Computed values

HfTi4C2N3 in #44; PET-OMat-S (machine-learned potential); cell volume V 206.8 Å³; number of atoms in the cell 20